Compound  Space group  System  Functional  Remark  ZPL energy for electron capture by the 0 charge state [eV]  Lattice reorganization energy λ (e⁻ capture, initial q = 0) [eV]  Average vibrational quantum for electron capture by a centre of charge 0 [meV]  Lower bound on the HR factor for electron capture at charge 0  Classical barrier for electron capture by multiphonon emission at a center of charge 0 [eV]  PL peak position for radiative electron capture by the 0 charge state [eV]
Ba3P2Se8  P21/c, #14  potassium-for-barium substitution, site 4e at 0.42 0.52 0.33  r²SCAN+rVV10 with HSE06 band edges  further charges may be stable  1.76  0.45  26  17.0  0.96  1.31